formula & symmetry & functional & remark & total magnetic moment per formula unit [μB] \\
\hline
Zn₄Ge₃Se₁₀ & No. 122 & r2SCAN+rVV10 & - & 0.00 \\
ZnGaPS & No. 160 & r2SCAN+rVV10 & - & 0.00 \\
CuFe₂(AsO₄)₂(OH)₂ & No. 2 & r2SCAN+U & - & 0.00 \\
TiVCo₄Sn₂ & No. 123 & DFT-PBEsol & doubtful: the smearing may have much effect on the result; another spin order may be lower & 4.78 \\
Tl₂HfCl₆ & No. 225 & r2SCAN+rVV10 & - & 0.00 \\
NiCo3Al2 & P4/mmm & DFT (r2SCAN) & another spin order may be lower & 2.78 \\
LiN2 & P63/mmc & DFT (r2SCAN) & - & 0.00 \\
Mn₅Fe₄O₁₂ & No. 2 & r2SCAN+U & - & 3.00 \\
filled Ti2Ni-type Zr₄Cu₂O & - & DFT (r2SCAN) & - & 1.23 \\
NaBa2H5 & I4mm & DFT (r2SCAN) & - & 0.00 \\
YHf3S6 & C2/m & r2SCAN+rVV10 & - & 0.00 \\
Co₂Cu₃AgAl₄ & No. 38 & DFT-PBEsol & another spin order may be lower & 3.09 \\